Calculated properties

GGA-PBE gives spinel FeS4Sc2 a total spin moment per formula unit of 0.00 μB.
HSE06+D3 gives BaSr2H6 [P-3m1] a magnetic moment of 0.00 μB/formula unit.
r2SCAN+U+rVV10 gives triclinic Cl8Cu2RbZr [P-1] a net magnetic moment of 0.00 μB/formula unit.
r2SCAN+rVV10 gives orthorhombic InMg4PSe4 [Pmn21] a total spin moment per formula unit of 0.00 μB.